Ca3MgIr3 (space group Cmcm) was studied in r2SCAN, where its unit cell volume (Z = 4) equals 622.2 Å³. InGa₃B₂N₆ (space group #156) was studied in PET-OMAD-S (machine-learned potential), where its cell volume V equals 121.9 Å³ and its number of formula units Z equals 1. ilmenite-type ZnSnO₃ (space group #148) was studied in PET-OMat-S (machine-learned potential), where its cell volume (hexagonal axes) equals 357.8 Å³ and its number of formula units Z equals 6. Within LDA, Pb2SrS3 (space group Immm) is found to have a cell volume V (Z = 2) of 303.3 Å³. Within r2SCAN, Zn5I2O12 (space group P312) is found to have a unit-cell volume of 204.8 Å³ and a number of atoms in the cell of 19. Ni3Ag2IrCu9 (space group Cm) was studied in PBEsol, where its unit cell volume (30 atoms) equals 366.3 Å³. NaCo3F8 (space group P-1) was studied in r2SCAN+U, where its unit cell volume (12 atoms) equals 143.6 Å³. Within r2SCAN, Mg₃RhAl₃Si₂ (space group #189) is found to have a cell volume V (Z = 1) of 152.5 Å³ and a volume per atom of 16.94 Å³.